DFT results

CdCl2-type NiCl₂, nickel vacancy (V_Ni) diffusion, ion charge: 2, path: the easiest that leads in all three directions
functional: r2SCAN+U+rVV10 on a learned potential's paths
migration barrier in all three directions: 1.68 eV